Simulation summary

GdAuS2 (R-3m); r2SCAN+rVV10; conduction-band effective mass parallel to the ab plane: 0.91 m_0; conduction-band effective mass along c: 0.80 m_0
monoclinic CsRbAgCl3 (P2_1/m, #11); r2SCAN+rVV10; conduction-band effective mass along b: 0.50 m_0; conduction-band effective mass along c: 0.73 m_0; electron effective mass m* parallel to the reciprocal axis a*: 1.6 m_0
orthorhombic Sn2IF3 (C222_1, #20); DFT-r2SCAN; m_e*[100]: 0.36 m_0; conduction-band effective mass along c: 0.37 m_0; conduction-band effective mass along b: 1.5 m_0
monoclinic MnGeOTe (P2_1/m, #11); DFT-r2SCAN; electron effective mass at 4° from the normal to the bc plane: 0.32 m_0; conduction-band effective mass along b: 0.96 m_0; electron effective mass at 4° from the c axis: 1.7 m_0
monoclinic FePdBr5 (C2/c, #15); r2SCAN+U+rVV10; electron effective mass m* parallel to the reciprocal axis a*: 0.43 m_0; conduction-band effective mass along c: 2.6 m_0
tetragonal beryllium hydroxide (Be(OH)2) (P4_12_12, #92); DFT-r2SCAN; conduction-band effective mass parallel to the ab plane: 0.54 m_0; conduction-band effective mass along c: 0.50 m_0
trigonal TlSmSnBr6 (P312, #149); r2SCAN+rVV10; conduction-band effective mass parallel to the ab plane: 2.5 m_0; conduction-band effective mass along c: 1.9 m_0
monoclinic C14H10N2O9Zn (C2/c, #15); r2SCAN+rVV10; effective mass m_n* for electrons 19° away from the a axis: 2.0 m_0; effective electron mass at 19° to the ab-plane normal: 7.6 m_0; conduction-band effective mass along b: 19 m_0
TaSe2 (Pm); r2SCAN+rVV10; effective mass m_n* for electrons 6° away from the a axis: 0.97 m_0; conduction-band effective mass along b: 1.3 m_0; effective electron mass at 6° to the ab-plane normal: 17 m_0
double perovskite Y2CoRuO6; r2SCAN+U; effective mass of electrons along the ab-plane normal: 3.4 m_0; conduction-band effective mass along b: 4.0 m_0; m_e*[100]: 8.2 m_0
monoclinic Bi4V2O11 (Cm, #8); DFT-r2SCAN; m_e* at 10° from [101]: 1.9 m_0; m_e* at 10° from [10−1]: 3.1 m_0; conduction-band effective mass along b: 5.0 m_0
monoclinic Rb2NdTbS4 (P2/m, #10); r2SCAN+rVV10; conduction-band effective mass along b: 0.50 m_0; m_e*[100]: 0.54 m_0; effective mass of electrons along the ab-plane normal: 0.73 m_0
trigonal U2H2BrCl3 (P3m1, #156); r2SCAN+rVV10; conduction-band effective mass parallel to the ab plane: 11 m_0; conduction-band effective mass along c: 30 m_0
trigonal K2LiCoH6 (P-3m1, #164); DFT-r2SCAN; conduction-band effective mass parallel to the ab plane: 1.3 m_0; conduction-band effective mass along c: 0.88 m_0
C16H12FeN8 (C2/c); r2SCAN+rVV10; m_e* at 5° from [101]: 7.3 m_0; conduction-band effective mass along b: 28 m_0; m_e* at 12° from [10−1]: 36 m_0
triclinic CuAlIBr3 (P1, #1); r2SCAN+rVV10; m_e* at 18° from [110]: 0.34 m_0; effective electron mass at 21° to the ab-plane normal: 0.36 m_0; m_e* at 13° from [1−10]: 0.38 m_0
trigonal Mg2CoCl6 (P-31m, #162); r2SCAN+U+rVV10; conduction-band effective mass parallel to the ab plane: 18 m_0
trigonal NaLiSiF6 (P312, #149); DFT-r2SCAN; conduction-band effective mass parallel to the ab plane: 0.63 m_0; conduction-band effective mass along c: 0.61 m_0
AuIrS4 (P2/m); DFT-r2SCAN; conduction-band effective mass along b: 0.33 m_0; m_e* at 12° from [10−1]: 0.47 m_0; m_e* at 12° from [101]: 2.3 m_0
tetragonal BaBeH4 (P4_2/nmc, #137); DFT-r2SCAN; conduction-band effective mass parallel to the ab plane: 0.51 m_0; conduction-band effective mass along c: 0.45 m_0
monoclinic Cs2Si2Se5 (C2/c, #15); r2SCAN+rVV10; m_e*[100]: 0.64 m_0; conduction-band effective mass along b: 0.67 m_0; effective mass of electrons along the ab-plane normal: 1.4 m_0
monoclinic KAg3Te2 (C2/m, #12); r2SCAN+rVV10; effective electron mass at 6° to the ab-plane normal: 0.11 m_0; effective mass m_n* for electrons 6° away from the a axis: 0.23 m_0; conduction-band effective mass along b: 0.25 m_0
monoclinic La(SeO3)F (P2_1/m, #11); DFT-r2SCAN; electron effective mass at 15° from the normal to the bc plane: 2.1 m_0; conduction-band effective mass along b: 2.8 m_0; electron effective mass at 15° from the c axis: 5.2 m_0
BaCa3Se4 (P63/mmc); r2SCAN+rVV10; conduction-band effective mass parallel to the ab plane: 0.60 m_0; conduction-band effective mass along c: 0.47 m_0